Simulation summary

1. HfH (hafnium monohydride) (P42/mmc, tetragonal): r2SCAN average volume per atom 12.3 Å^3/atom
2. PbZrF6 (lead hexafluorozirconate) (P-6, hexagonal): HSE06 net magnetic moment μ 0.00 μ_B/atom
3. A15 Mo3Os (Pm-3n): PBEsol (remark: doubtful) EPC constant λ 1.379, average distance an electron travels between collisions at 300 K 1.405 nm
4. BrI2La (P-1, triclinic), spin polarisation off: r2SCAN+rVV10 ρ_calc 5.33 g/cm3, crystal binding energy relative to isolated atoms 4.07 eV atom⁻¹
5. BMnO3 (R-3, rhombohedral): PBE net magnetic moment μ 0.20 μ_B/atom
6. IrPY (P213, cubic): r2SCAN heat of formation -1.36 eV atom⁻¹
7. CuFe2O4 (copper(II) ferrite) (P4122, tetragonal): r2SCAN computed smallest direct gap 0.57 eV
8. Hf2LaNaO6 (I-42m, tetragonal), under 4 GPa: PBEsol computed E_gap 4.06 eV